First-principles data

At the HSE06 level, PdNaCl4 (space group P21/c, No. 14) shows a max abs(m) in Pd atomic spheres of 0.57 μ_B and a max abs(m) in Cl atomic spheres of 0.16 μ_B.
According to HSE06, SnCdCuO4 (space group Imma, No. 74) has a max abs(m) in Cu atomic spheres of 0.75 μ_B and a max abs(m) in O atomic spheres of 0.12 μ_B.
At the HSE06 level, vanadium(IV) fluoride (space group Pbam, No. 55) shows a max abs(m) in V atomic spheres of 0.76 μ_B.
At the HSE06 level, MnAmSbO6 (space group P-31c) shows a max abs(m) in Am atomic spheres of 5.45 μ_B and a max abs(m) in Mn atomic spheres of 2.69 μ_B.
At the HSE06 level, UCs2I5Cl (space group I4mm, No. 107) shows a max abs(m) in U atomic spheres of 1.92 μ_B.
At the HSE06 level, Yb2Pt(BO3)2 (space group P-1) shows a max abs(m) in Yb atomic spheres of 0.98 μ_B.
According to HSE06, trinickel diborate kotoite has a max abs(m) in Ni atomic spheres of 1.73 μ_B.
According to HSE06, CrCaP2O7 (space group P21/c, No. 14) has a max abs(m) in Cr atomic spheres of 3.19 μ_B.
According to HSE06, TaNiCu2O6 (space group P1, No. 1) has a max abs(m) in Ni atomic spheres of 1.71 μ_B, a max abs(m) in Cu atomic spheres of 1.00 μ_B and a max abs(m) in O atomic spheres of 0.24 μ_B.
According to HSE06, ScFe2Ba3O8 (space group P2/c, No. 13) has a max abs(m) in Fe atomic spheres of 3.50 μ_B and a max abs(m) in O atomic spheres of 0.17 μ_B.
According to HSE06, PtAgNa2O4 (space group P2/m, No. 10) has a max abs(m) in Ag atomic spheres of 0.44 μ_B and a max abs(m) in O atomic spheres of 0.27 μ_B.
At the HSE06 level, Tl4K3I8 (space group C2/m, No. 12) shows a max abs(m) in Tl atomic spheres of 0.24 μ_B.
According to HSE06, BiCu2F6 (space group C2/m) has a max abs(m) in Cu atomic spheres of 0.44 μ_B.
According to HSE06, Ba2MnH6P4O16 (space group P21/c, No. 14) has a max abs(m) in Mn atomic spheres of 4.29 μ_B.
At the HSE06 level, FeFrCl3 (space group C2/c, No. 15) shows a max abs(m) in Fe atomic spheres of 3.60 μ_B.
At the HSE06 level, maricite sodium iron(II) phosphate shows a max abs(m) in Fe atomic spheres of 3.40 μ_B.